Computed values

| crystal | symmetry | theory | permittivity at 633 nm (ε1) | permittivity at 633 nm (ε2) |
|---|---|---|---|---|
| SrZrP2 | R-3m | r2SCAN | 3.5 | 14 |
| hexagonal AgTi2C | P63/mmc | r2SCAN | -1.8 | 12 |
| Ba2ZnSn2 | C2/m | r2SCAN | 10 | 25 |
| cubic Ni4MgCu3O12 | Im-3 | r2SCAN+U | 1.7 | 7.8 |
| orthorhombic TaSc4N5 | Immm | r2SCAN | -2.9 | 2.5 |
| hexagonal InAg3 | P63/mmc | r2SCAN | -12 | 9.5 |
| monoclinic InAu6Y | C2/m | r2SCAN | -15 | 17 |
| TiAl14 | P42/mnm | r2SCAN | -35 | 41 |
| rhombohedral CrSeS | R3m | r2SCAN+rVV10 | 6.3 | 5.5 |
| La2Ir4Sb3As | P-4m2 | r2SCAN | 4.4 | 17 |
| Zr6NbAu5 | Cmmm | r2SCAN | -5.8 | 16 |
| orthorhombic Au4Sr3 | Immm | r2SCAN | -1.5 | 13 |
| Ba2AgAuZn | P21/m | r2SCAN | -7.1 | 10 |
| orthorhombic AuPt2Sr3 | Cmmm | r2SCAN | -1.4 | 19 |
| TiNb2Pt | P42/mmc | r2SCAN | -8.9 | 34 |
| orthorhombic InAuPt | Pmc21 | r2SCAN | -1.4 | 11 |
| PdZr2Te4 | C2/m | r2SCAN+rVV10 | 4.9 | 13 |
| Mg6AgSn | P4/mmm | r2SCAN | -22 | 19 |
| orthorhombic Pt3Ni | Cmmm | r2SCAN | -21 | 23 |
| tetragonal RuCoS2 | P-4m2 | r2SCAN+rVV10 | 7.6 | 19 |
| cubic NbHf3O | Pm-3m | r2SCAN | -2.8 | 20 |
| monoclinic Zn11AgZr | C2/m | r2SCAN | 0.98 | 25 |
| tetragonal BiPr2N | P4/nmm | r2SCAN+rVV10 | 12 | 9.0 |
| orthorhombic Al8Mg3La3 | Immm | r2SCAN | -1.5 | 28 |